Calculated properties

With r²SCAN+rVV10, we obtain for K<sub>2</sub>UOSe<sub>3</sub> (Immm) an electron density of states mass of 5.3 m_e, an effective density of conduction states at 300 K of 3.1e+20 per cm³, a distance to the next conduction band of 0.00 eV, a hole mass of 1.1 m_e, a hole density of states mass of 2.8 m_e and an effective density of valence states at 300 K of 1.2e+20 per cm³.
Calculations on RbK2CaI5 (Immm, No. 71) with r²SCAN+rVV10 yield an electron density of states mass of 0.39 m_e, an effective density of conduction states at 300 K of 6.1e+18 per cm³, a distance to the next conduction band of 0.46 eV, a hole mass of 1.4 m_e, a hole density of states mass of 5.4 m_e and an effective density of valence states at 300 K of 3.2e+20 per cm³.
With DFT-r2SCAN, we obtain for Li<sub>2</sub>(NH<sub>3</sub>BH<sub>3</sub>)(BH<sub>4</sub>)<sub>2</sub> (Pnma) an electron density of states mass of 3.6 m_e, an effective density of conduction states at 300 K of 1.7e+20 per cm³, a distance to the next conduction band of 0.00 eV, a hole mass of 3.4 m_e, a hole density of states mass of 6.4 m_e and an effective density of valence states at 300 K of 4.1e+20 per cm³.
With DFT-r2SCAN, we obtain for CuScAs2O7 (C2, No. 5) an electron density of states mass of 0.48 m_e, an effective density of conduction states at 300 K of 8.3e+18 per cm³, a distance to the next conduction band of 1.79 eV, a hole mass of 5.6 m_e, a hole density of states mass of 9.9 m_e and an effective density of valence states at 300 K of 7.8e+20 per cm³.
Calculations on uranium(IV) phosphite (U(HPO<sub>3</sub>)<sub>2</sub>) (P-3m1) with r²SCAN+rVV10 yield an electron density of states mass of 12 m_e, an effective density of conduction states at 300 K of 1.1e+21 per cm³, a distance to the next conduction band of its spin of 0.05 eV, a hole mass of 39 m_e, a hole density of states mass of 16 m_e and an effective density of valence states at 300 K of 1.7e+21 per cm³.
With r²SCAN+U+rVV10, we obtain for RbKVCl6 (C2) an electron density of states mass of 4.7 m_e, an effective density of conduction states at 300 K of 2.5e+20 per cm³, a distance to the next conduction band of its spin of 0.01 eV, a distance to the conduction bottom of the other spin of 0.81 eV, a hole mass of 5.4 m_e and a hole density of states mass of 3.0 m_e.
With DFT-r2SCAN, we obtain for Sc<sub>6</sub>RhO<sub>12</sub> (R-3) an electron density of states mass of 8.1 m_e, an effective density of conduction states at 300 K of 5.8e+20 per cm³, a distance to the next conduction band of its spin of 0.02 eV, a hole mass of 5.1 m_e, a hole density of states mass of 6.1 m_e and an effective density of valence states at 300 K of 3.8e+20 per cm³.
With r²SCAN+rVV10, we obtain for C<sub>22</sub>H<sub>23</sub>ClN<sub>2</sub>O<sub>3</sub> (P1) an electron density of states mass of 11 m_e, an effective density of conduction states at 300 K of 9.1e+20 per cm³, a distance to the next conduction band of 0.40 eV, a hole mass of 34 m_e, a hole density of states mass of 12 m_e and an effective density of valence states at 300 K of 1.1e+21 per cm³.
Calculations on BaCu(TeO<sub>3</sub>)<sub>2</sub> (C2/c) with DFT-r2SCAN yield an electron density of states mass of 21 m_e, an effective density of conduction states at 300 K of 2.4e+21 per cm³, a distance to the next conduction band of its spin of 0.01 eV, a hole density of states mass of 16 m_e, an effective density of valence states at 300 K of 1.6e+21 per cm³ and a distance to the next valence band of its spin of 0.00 eV.